Compound  Space group  System  Functional  Remark  Mean outward relaxation of the nearest neighbours around the defect [Å]  Greatest distance moved by any host atom [Å]
Zr3Se2Te4  P-3m1  neutral Se vacancy, 36-atom cell  r2SCAN+D3(BJ)  -  0.337  0.403
Mo4SSe6Te  Pm  neutral Mo vacancy (site 4 of 4), 24-atom cell  r2SCAN+D3(BJ)  doubtful: the cell, or its vacuum, may be too small for this result  0.028  0.472
rubidium tetrachloroaurate  C2/c  V_Cl⁰ defect (2-fold site), simulation box of 36 atoms  DFT (r2SCAN)  -  0.082  0.296
HMnCl3  P-1  V_Cl⁰ defect (site 1 of 3), simulation box of 30 atoms  r2SCAN+rVV10  not the ground state  -1.582  1.905